Simulation summary

- zinc-blende GaAs (F-43m): evGW0 from r²SCAN least direct gap by evGW0 1.56 eV; vs lab value: band gap 1.43 eV (zincblende)
- Ti2TaNbCu8 (C2/m), -1% biaxial strain in the (010) plane: GGA-PBEsol volume 12.8 Å³ per atom
- In2AlBAs4 (Amm2): HSE (remark: doubtful: the gap is so narrow that the bands may be inverted) electron effective mass 0.05 electron masses
- Mg2HfZn3 (P4/mmm): rev-vdW-DF2 density of states within about 0.2 eV of the Fermi level 0.390 states/eV per atom
- Sr2InSn3 (Cm): r²SCAN field gradient Vzz (In) 5.37 ×10²¹ V/m², field gradient's asymmetry (In) 0.78, quadrupole coupling size (In) 100 MHz, highest NQR line (In) 15.8 MHz
- BaHfSe3 (Pnma), (100)-oriented surface: r²SCAN+rVV10 surface energy 0.65 J/m²
- V2Te (P4/nmm), Se(Te) defect, 1 of 8 replaced: r²SCAN+D3(BJ) density of states within about 0.4 eV of the Fermi level 0.771 states/eV per atom
- Pb-doped TeO2 glass (10 cation % Pb): r²SCAN+rVV10 (remark: a learned potential made the glass) density 5.84 g/cm³